Task: estimate the r²SCAN result for HfCo6Si4 in P-6m2.
Answer: resistivity times mean free path along worst axis 35.2 ×10⁻¹⁶ Ω m²

Task: estimate the r²SCAN result for Ni3CrSe2S2 in Cmm2.
Answer: resistivity times mean free path along worst axis 28.2 ×10⁻¹⁶ Ω m² and spin polarisation of current -38 %

Q: What does r²SCAN give for Sr5Sn3F in I4/mcm?
A: The resistivity times mean free path along worst axis is 119 ×10⁻¹⁶ Ω m² and the spin polarisation of current is -59 %.

Q: What does r²SCAN give for HfNiBaS3 in P21/m, no. 11?
A: The resistivity times mean free path along worst axis is 283 ×10⁻¹⁶ Ω m² and the spin polarisation of current is 11 %.

Q: What does r²SCAN give for Al3Pt2Sr in C2/m, no. 12?
A: The resistivity times mean free path along worst axis is 45.9 ×10⁻¹⁶ Ω m².

Task: estimate the r²SCAN result for LaCa2SrS4 in P2/m, no. 10.
Answer: resistivity times mean free path along worst axis 35.3 ×10⁻¹⁶ Ω m²

Q: What does r²SCAN give for Pd7YP2 in I4/mmm, no. 139?
A: The resistivity times mean free path along worst axis is 28.9 ×10⁻¹⁶ Ω m².

Q: What does r²SCAN give for Al4AuIrSr2 in Amm2, no. 38?
A: The resistivity times mean free path along worst axis is 24.7 ×10⁻¹⁶ Ω m².

Task: estimate the r²SCAN result for Al3Pt12Mo in P4/mmm, no. 123.
Answer: resistivity times mean free path along worst axis 33.9 ×10⁻¹⁶ Ω m² and spin polarisation of current 13 %

Task: estimate the r²SCAN result for HfZr2Ga in P4/mmm.
Answer: resistivity times mean free path along worst axis 14.2 ×10⁻¹⁶ Ω m²

Task: estimate the r²SCAN result for Ga2FeHf6 in P-62m, no. 189.
Answer: resistivity times mean free path along worst axis 31.1 ×10⁻¹⁶ Ω m²

Q: What does r²SCAN give for Ga2Pd3Mn in P2/m, no. 10?
A: The resistivity times mean free path along worst axis is 22.4 ×10⁻¹⁶ Ω m².

Q: What does r²SCAN give for AgTmSi in P-62m, no. 189?
A: The resistivity times mean free path along worst axis is 116 ×10⁻¹⁶ Ω m².

Task: estimate the r²SCAN result for Sn2CuCa in Cmcm, no. 63.
Answer: resistivity times mean free path along worst axis 22.1 ×10⁻¹⁶ Ω m²

Q: What does r²SCAN give for Sc2Rh3Ga2 in C2/m?
A: The resistivity times mean free path along worst axis is 22.1 ×10⁻¹⁶ Ω m².

Q: What does r²SCAN give for ScCo2P2 in P4/nmm?
A: The resistivity times mean free path along worst axis is 22.9 ×10⁻¹⁶ Ω m² and the spin polarisation of current is 11 %.

Task: estimate the r²SCAN result for PtNi5Fe6 in Cmmm, no. 65.
Answer: resistivity times mean free path along worst axis 9.62 ×10⁻¹⁶ Ω m² and spin polarisation of current 45 %

Task: estimate the r²SCAN result for Hf4GaC2Se in P-6m2.
Answer: resistivity times mean free path along worst axis 55.8 ×10⁻¹⁶ Ω m²